Formula  Symmetry  Theory  ΔHf [eV/atom]
Pt2B  P6_3/mmc, No. 194  AM05  -0.21